## tetragonal ordered W₂.₅Mo₀.₅Al [P4̄m2]
r2SCAN+SOC results
unit cell volume: 122.6 Å³
number of atoms in the cell: 8